{"formula": "Rb4IrO6", "sg": "#167", "xc": "HSE06", "calculated band gap [eV]": 1.3}
{"formula": "Sr2InSbSe5", "sg": "#36", "xc": "HSE06", "calculated band gap [eV]": 1.5}
{"formula": "NS2", "sg": "#102", "case": "P = 4 GPa", "xc": "HSE06+D3(BJ)", "calculated band gap [eV]": 1.7}
{"formula": "La2WO6", "sg": "#19", "xc": "HSE06", "calculated band gap [eV]": 4.7}
{"formula": "HoFe3Ge2", "sg": "#194", "xc": "r2SCAN", "remark": "4f levels left out", "calculated band gap [eV]": 0.0}
{"formula": "CsYMnTe3", "sg": "#63", "xc": "HSE06", "calculated band gap [eV]": 2.2}
{"formula": "Cs2BaCd2S4", "sg": "#12", "xc": "HSE06", "calculated band gap [eV]": 2.9}
{"formula": "CsNaZnTe2", "sg": "#15", "xc": "DD-r2SCANH with spin-orbit coupling", "calculated band gap [eV]": 3.3}